Simulation summary

XeF2(110) [I4/mmm]/CuInSe2(103) [I-42d] heterojunction by r2SCAN+rVV10 with HSE06 band edges → band offset VBM(XeF2) − VBM(CuInSe2) -1.27 eV, band offset CBM(XeF2) − CBM(CuInSe2) 1.87 eV
GaAs(110) [F-43m]/AlInP2(100) [P-4m2] [zincblende (110)] heterojunction by r2SCAN+rVV10 with dielectric-dependent hybrid r2SCAN band edges (remark: not checked against measurements) → band offset VBM(GaAs) − VBM(AlInP2) 0.71 eV, band offset CBM(GaAs) − CBM(AlInP2) -0.31 eV [experiment: the interface of GaAs with In0.5Al0.5P: valence band offset = 0.62 eV (GaAs's edge is the higher), conduction band offset = 0.31 eV (In0.5Al0.5P's edge is the higher)]
P3121 BaZnO2(01-12) on R-3m CuGaO2(01-12) by r2SCAN+rVV10 with HSE06 band edges → band offset VBM(BaZnO2) − VBM(CuGaO2) -0.452 eV, band offset CBM(BaZnO2) − CBM(CuGaO2) 1.09 eV
I4/mmm Ca4P2O(001) on F-43m YNiBi(100) by r2SCAN+rVV10 with HSE06 band edges → band offset VBM(Ca4P2O) − VBM(YNiBi) -2.03 eV, band offset CBM(Ca4P2O) − CBM(YNiBi) -0.217 eV
ZrGeTe4(010) [Cmc21]/Cu3NbSe4(110) [P-43m] heterojunction by r2SCAN+rVV10 with HSE06 band edges → band offset VBM(ZrGeTe4) − VBM(Cu3NbSe4) 0.43 eV, band offset CBM(ZrGeTe4) − CBM(Cu3NbSe4) -1.08 eV
Si3N4(10-10) [P31c]/CdZnTe2(100) [P-4m2] [zincblende (110)] heterojunction by r2SCAN+rVV10 with HSE06 band edges → band offset VBM(Si3N4) − VBM(CdZnTe2) -1.35 eV, band offset CBM(Si3N4) − CBM(CdZnTe2) 3.26 eV
Fm-3m CaO(100) on Pna21 BeSiN2(010) by r2SCAN+rVV10 with HSE06 band edges → band offset VBM(CaO) − VBM(BeSiN2) -1.44 eV, band offset CBM(CaO) − CBM(BeSiN2) -2.63 eV
P43212 SiO2(100) on Fm-3m Na2Te(111) by r2SCAN+rVV10 with HSE06 band edges → band offset VBM(SiO2) − VBM(Na2Te) -3.73 eV, band offset CBM(SiO2) − CBM(Na2Te) 1.14 eV
RbErO2(0001) [R-3m]/GeSe(100) [Pnma] heterojunction by r2SCAN+rVV10 with HSE06 band edges (remark: 4f levels left out) → band offset VBM(RbErO2) − VBM(GeSe) 0.31 eV, band offset CBM(RbErO2) − CBM(GeSe) 4.06 eV
AgAlS2(101) [I-42d]/Ge(110) [Fd-3m] heterojunction by r2SCAN+rVV10 with HSE06 band edges → band offset VBM(AgAlS2) − VBM(Ge) -1.62 eV, band offset CBM(AgAlS2) − CBM(Ge) 0.898 eV
BaSiN2(010) [Cmce]/SrTiO3(110) [Pm-3m] heterojunction by r2SCAN+rVV10 with HSE06 band edges → band offset VBM(BaSiN2) − VBM(SrTiO3) 2.63 eV, band offset CBM(BaSiN2) − CBM(SrTiO3) 3.44 eV
KF(100) [Fm-3m]/LaCuO2(01-12) [R-3m] heterojunction by r2SCAN+rVV10 with HSE06 band edges → band offset VBM(KF) − VBM(LaCuO2) -4.00 eV, band offset CBM(KF) − CBM(LaCuO2) 0.580 eV
CaTe(100) [Fm-3m]/PbPo(100) [Fm-3m] heterojunction by r2SCAN+rVV10 with HSE06 band edges → band offset VBM(CaTe) − VBM(PbPo) -0.763 eV, band offset CBM(CaTe) − CBM(PbPo) 1.12 eV
PbClF(001) [P4/nmm]/BaTiO3(100) [Amm2] heterojunction by r2SCAN+rVV10 with HSE06 band edges → band offset VBM(PbClF) − VBM(BaTiO3) -1.23 eV, band offset CBM(PbClF) − CBM(BaTiO3) -0.462 eV
P63/mmc MoTe2(0001) on Fm-3m Rb2PbCl6(111) by r2SCAN+rVV10 with HSE06 band edges → band offset VBM(MoTe2) − VBM(Rb2PbCl6) 1.80 eV, band offset CBM(MoTe2) − CBM(Rb2PbCl6) 0.732 eV
Amm2 BaTiO3(010) on Pm-3m RbAu(110) by r2SCAN+rVV10 with HSE06 band edges → band offset VBM(BaTiO3) − VBM(RbAu) -2.97 eV, band offset CBM(BaTiO3) − CBM(RbAu) 0.363 eV
ZnSe(110) [F-43m]/Ge(110) [Fd-3m] heterojunction, lattice match 2 by HSE06 (remark: this method missed its lab check) → band offset VBM(ZnSe) − VBM(Ge) -1.58 eV, band offset CBM(ZnSe) − CBM(Ge) 0.05 eV [experiment: the interface of Ge with ZnSe: valence band offset = 1.4 eV (in size, average value, amorphous and crystalline Ge, photoemission), conduction band offset = 0.51 eV (in size, average value, amorphous and crystalline Ge, photoemission)]
MnF2(101) [P42/mnm]/NiF2(100) [P42/mnm] heterojunction by r2SCAN+rVV10 with HSE06 band edges → band offset VBM(MnF2) − VBM(NiF2) 1.20 eV, band offset CBM(MnF2) − CBM(NiF2) 0.0314 eV
C2/m BiSe2(100) on P-3m1 SrZn2As2(10-11) by r2SCAN+rVV10 with HSE06 band edges → band offset VBM(BiSe2) − VBM(SrZn2As2) -1.13 eV, band offset CBM(BiSe2) − CBM(SrZn2As2) -1.28 eV
AgGaTe2(110) [I-42d]/CdSnAs2(110) [I-42d] heterojunction by r2SCAN+rVV10 with HSE06 band edges (remark: not checked against measurements) → band offset VBM(AgGaTe2) − VBM(CdSnAs2) -0.03 eV, band offset CBM(AgGaTe2) − CBM(CdSnAs2) 0.84 eV
Sb2Se3(100) [Pnma]/GaP(100) [F-43m] heterojunction by r2SCAN+rVV10 with HSE06 band edges → band offset VBM(Sb2Se3) − VBM(GaP) -0.705 eV, band offset CBM(Sb2Se3) − CBM(GaP) -1.58 eV
Si(110) [Fd-3m]/ScVO4(101) [I41/amd] heterojunction by r2SCAN+rVV10 with HSE06 band edges → band offset VBM(Si) − VBM(ScVO4) 3.23 eV, band offset CBM(Si) − CBM(ScVO4) 0.202 eV
Pnma BaCO3(100) on Fd-3m Si(111), fit 2 by r2SCAN+rVV10 with HSE06 band edges → band offset VBM(BaCO3) − VBM(Si) -3.57 eV, band offset CBM(BaCO3) − CBM(Si) 1.58 eV
GaN(0001)A [P63mc]/BN(0001) [P63/mmc] heterojunction by r2SCAN+rVV10 with HSE06 band edges → band offset VBM(GaN) − VBM(BN) -1.23 eV, band offset CBM(GaN) − CBM(BN) -3.55 eV
Ga2O3(100) [C2/m]/CaGa4O7(100) [C2/c] heterojunction by r2SCAN+rVV10 with HSE06 band edges → band offset VBM(Ga2O3) − VBM(CaGa4O7) -0.76 eV, band offset CBM(Ga2O3) − CBM(CaGa4O7) -1.08 eV
CaCN2(01-12) [R-3m]/Sb2S3(100) [Pnma] heterojunction by r2SCAN+rVV10 with HSE06 band edges → band offset VBM(CaCN2) − VBM(Sb2S3) -0.277 eV, band offset CBM(CaCN2) − CBM(Sb2S3) 2.79 eV
NaI(100) [Fm-3m]/InSb(110) [F-43m] heterojunction by r2SCAN+rVV10 with HSE06 band edges → band offset VBM(NaI) − VBM(InSb) -2.10 eV, band offset CBM(NaI) − CBM(InSb) 2.28 eV
Fm-3m CaSe(100) on P4/nmm LaSF(001) by r2SCAN+rVV10 with HSE06 band edges → band offset VBM(CaSe) − VBM(LaSF) 0.946 eV, band offset CBM(CaSe) − CBM(LaSF) 1.44 eV
SrCN2(01-12) [R-3m]/BaO2(001) [I4/mmm] heterojunction by r2SCAN+rVV10 with HSE06 band edges → band offset VBM(SrCN2) − VBM(BaO2) 0.35 eV, band offset CBM(SrCN2) − CBM(BaO2) 0.91 eV
Pmc21 InGaN2(110) [wurtzite (10-10)] on Cmcm BaPdS2(010) by r2SCAN+rVV10 with HSE06 band edges → band offset VBM(InGaN2) − VBM(BaPdS2) 0.00 eV, band offset CBM(InGaN2) − CBM(BaPdS2) 0.40 eV
P-4m2 AlGaAs2(001) [zincblende (100)] on I4/mcm SrS2(112) by r2SCAN+rVV10 with HSE06 band edges → band offset VBM(AlGaAs2) − VBM(SrS2) 0.44 eV, band offset CBM(AlGaAs2) − CBM(SrS2) -0.18 eV
Ag2SiS3(001) [P21/c]/LaP(100) [Fm-3m] heterojunction by r2SCAN+rVV10 with HSE06 band edges → band offset VBM(Ag2SiS3) − VBM(LaP) -1.47 eV, band offset CBM(Ag2SiS3) − CBM(LaP) 0.96 eV